Ca4Zn2NiRu3 (Cm)
functional: DFT-PBEsol
cell volume V: 393.6 Å³
number of atoms in the cell: 20

Al2NP (P3m1)
functional: DFT-r2SCAN
unit cell volume (Z = 1): 59.77 Å³

Ni4Si3Ge (Pm)
functional: PET-OMat-S (machine-learned potential)
unit cell volume: 99.96 Å³
number of atoms in the cell: 8

Sr2GaSbO6 (I4/m)
functional: r²SCAN+rVV10
conventional cell volume: 241.8 Å³
number of atoms in the cell: 20

ThCo2H2 (P6/mmm)
functional: r²SCAN+rVV10
cell volume V: 54.82 Å³
number of formula units Z: 1
volume per atom: 10.96 Å³

Sc4GaN5 (I4/m)
functional: DFT-PBEsol
unit cell volume (20 atoms): 218.1 Å³

Si5S6 (C2/m)
functional: DFT-r2SCAN
conventional cell volume: 398.1 Å³
number of atoms in the cell: 22
volume per atom: 18.10 Å³

PuBr3-type NdBr3
functional: r²SCAN+D3(BJ)
cell volume (16 atoms): 480.2 Å³

LiSrCuGeSe4 (I-4)
functional: r²SCAN+rVV10
unit cell volume: 375.7 Å³
number of atoms in the cell: 16
volume per atom: 23.48 Å³

WVC2 (Amm2)
functional: DFT-PBEsol
conventional cell volume (Z = 4): 155.0 Å³

InGa5P4As2 (Cm)
functional: DFT-PBEsol
volume of the conventional unit cell (24 atoms): 523.1 Å³

AcSbS3 (P21/c)
functional: r²SCAN+rVV10
unit cell volume (Z = 4): 519.0 Å³